formula	symmetry	case	functional	remark	result
WMoSe3S	P-6m2	-	r²SCAN and r²SCAN+rVV10	-	static ε_r 12.3
chalcopyrite MgSiAs2	-	-	r²SCAN	-	Debye sound velocity 3.31 km s⁻¹; maximum speed of sound in any direction 5.90 km s⁻¹; minimum sound velocity over all directions 2.23 km s⁻¹; polycrystalline acoustic impedance 19.8 MRayl; amorphous limit of the lattice thermal conductivity at 300 K from the Cahill model 0.71 W/m-K
NaPbSI	R3m	-	r²SCAN+rVV10	-	effective mass of electrons in the (001) plane 0.52 m0; electron mass parallel to the c-axis 0.41 m0
NaTl3Pa2Te6	C2/m	-	r²SCAN+rVV10 shifted to the HSE06 gap	-	refractive index in the long-wavelength limit 2.85; clamped-ion dielectric permittivity ε(∞) 8.14; refractive index n (λ = 589 nm) 3.20; optical birefringence (λ → ∞) 0.186; Δn(589 nm) 0.274; direct absorption onset at α = 1 μm⁻¹ 1.65 eV
cubic Pb2Sb2O7	-	-	r²SCAN	-	number of 5p electrons per antimony atom in filled states 1.1; mean energy of the filled antimony 5p states measured from the Fermi level -7.04 eV; number of 2p electrons per oxygen atom in filled states 5.0; mean energy of the filled oxygen 2p states measured from the Fermi level -4.49 eV
IrCo6Ni5	Cmmm	+3% uniaxial deformation along [001]	PBEsol	-	atomic volume 10.9 A^3/atom
CdBeSe2	P-4m2	-	HSE06	-	calculated electronic band gap 2.47 eV
SrCaSi2	Pmc21	-	r²SCAN	-	B_0 51 GPa
MoPt9Zn2	P4/mmm	-	r²SCAN	-	magnetic polarization J 0.025 T; spin polarization P at the Fermi energy 6 %
Ca2Co2SiN	Immm	(010) plane strained biaxially by -1.5%, remaining dimensions unchanged	PBEsol+DMFT	-	maximum dynamically screened moment of a d shell in the paramagnetic state 0.203 μB; largest instantaneous d-shell moment m_inst 1.396 μB; effective mass enhancement 1.409
non-crystalline Se-Si (44 at.% Si, balance Se)	-	-	r²SCAN+rVV10	a learned potential made the glass; this method failed its lab check; its conductivities tend to be low	thermal conductivity at 300 K from Allen-Feldman theory 0.184 W/m-K; thermal diffusivity at 300 K 0.149 mm²/s
MoS2 monolayer/a-La0.7Si0.3O1.65 interface	-	-	r²SCAN	a learned potential made the glass; this method failed its lab check	ρ (insulator) 5.313 g/cm³; insulator ε_∞ 3.626
RhSn2	I4/mcm	at 600 kelvin	r²SCAN	metallic, and in good metals electrons carry most of the heat; by r2SCAN, their part is 39 W/(m K) at 300 K; the lattice part leaves out scattering by electrons, so may be too high	lattice thermal conductivity κ_L 1.2 W/m-K; lattice thermal conductivity without isotope scattering 1.2 W/m-K; κ_ph with boundary scattering for 100 nm grains 1.1 W/m-K; thermal diffusivity of the lattice 0.58 mm²/s; heat capacity at constant volume (C_v) 2.09 MJ/(m³ K); anharmonic phonon line width in % of frequency (heat-capacity-weighted average) 7.9
LaY3S6	P21/m	-	r²SCAN	-	Fröhlich α (electrons) 1.62; electron polaron stabilization energy 65 meV; polaron mass for electrons 1.0 m0; Frohlich coupling strength for holes 1.60; E_b (hole polaron) 64 meV; m_pol (holes) 0.94 m0
CaLaAlS4	P21/m	-	M11	-	calculated minimum direct energy gap 7.647 eV
Hf4TaC5	I4/m	-	PET-OMat-S (machine-learned potential)	-	atomic volume 12.2 A^3/atom
tetragonal Rb2TeBr6	I4/m	-	r²SCAN+rVV10	-	hull distance 0.0 meV per atom; cohesive energy (E_coh) 2.64 eV/atom; mass per unit volume 4.21 g/cm³; formation enthalpy with spin-orbit coupling -1.180 eV/atom
Mn3Pt5	P2/m	(001) plane strained biaxially by -1%	PBEsol	-	atomic volume 14.1 A^3/atom
Sr2Ir3AuSn4	P-4m2	recoil-free γ-ray resonance absorption by tin-119	r²SCAN	-	mean isomer shift δ with respect to CaSnO3 or SnO2 1.65 mm/s
KU(BO3)2	R-3	-	r²SCAN+U	-	electron DOS effective mass 1.2 m0; effective density of states at the conduction band edge at 300 K 3.3e+19 cm^-3; energy separation to the next conduction band of the same spin 0.39 eV; energy separation to the opposite-spin conduction band minimum 0.48 eV; density-of-states mass m_d* for holes 39 m0; valence band effective density of states N_v at 300 K 6.2e+21 cm^-3
La2Si2O7	C2/m	magnesium at the lanthanum position	HSE06	further charges may be stable	(0/-1) CTL above the VBM 0.89 eV; (0/-1) CTL below the CBM 5.34 eV
Bi4Cu4S9	Pnma	hydrogen interstitial, defect formation energy minimized over growth conditions	r²SCAN with HSE06 band edges	-	formation energy (charge +1, Fermi level at VBM) 0.29 eV; formation energy (charge -1, Fermi level at VBM) 2.93 eV
BOS	P1	hole carriers	HSE06 with spin–orbit coupling	-	S (900 K, doping 1e+18 cm⁻³) 639 uV/K; S (900 K, doping 1e+19 cm⁻³) 441 uV/K; S (900 K, doping 1e+20 cm⁻³) 249 uV/K; S (900 K, doping 1e+21 cm⁻³) 96 uV/K
Cmcm La3TaO7(001) on Immm LiC(011)	-	-	r²SCAN+rVV10	-	work of separation 1.79 J/m²; closest atomic contact across the interface 1.92 angstrom; interface dipole barrier 0.302 eV
(1 0 0)-oriented Se2S surface	C2	outermost layer Se, subsurface S	r²SCAN+rVV10	-	γ_surf 0.18 J/m²
BiTeS	C2/m	-	HSE06	-	calculated direct band gap 0.91 eV; calculated band-gap energy (incl. SOC) 0.00 eV
ZnIn2Se4	P-42m	(001) plane strained biaxially by -1%	PET-OMat-S (machine-learned potential)	-	lowest q = 0 optical phonon frequency ν_opt (minus sign if imaginary) 53.64 cm⁻¹
(1 0 1)-oriented Sr2Ca2P2O surface	I4/mmm	outermost layer a half-occupied layer of CaO, subsurface Sr	r²SCAN	-	bulk CBM minus lowest unoccupied surface-state energy 0.20 eV; mean of the two principal surface stresses (tension positive) 0.5 N/m
CaNi4Si6	I-42m	-	MACE-MPA-0 (machine-learned potential)	-	single-crystal elastic constant C11 208.2 GPa; single-crystal elastic constant C12 69.10 GPa; single-crystal elastic constant C13 75.83 GPa; single-crystal elastic constant C33 241.9 GPa; single-crystal elastic constant C44 68.69 GPa
B2 BaS	-	hole carriers	HSE06 with spin–orbit coupling	-	S (600 K, doping 1e+18 cm⁻³) 691 uV/K; S (600 K, doping 1e+19 cm⁻³) 493 uV/K; S (600 K, doping 1e+20 cm⁻³) 300 uV/K; S (600 K, doping 1e+21 cm⁻³) 137 uV/K
Ba3Pb2O3	P4/nmm	-	HSE06	-	calculated electronic band gap 0.00 eV
Ga2AlP2As	Pmm2	In substituting for Al (next to 2 As and 2 P), 1 in 4	GW (G0W0 from r²SCAN)	-	calculated max. energy gap near E_F 1.921 eV; calculated energy gap between occupied and unoccupied states 1.921 eV